Calculated properties

* ZnSeO3 (zinc selenite) (space group Pnma), Li_Zn defect: r2SCAN with HSE06 band edges (remark: further charges may be stable) transition level above valence band (0/-1) 0.81 eV, transition level below conduction band (0/-1) 4.37 eV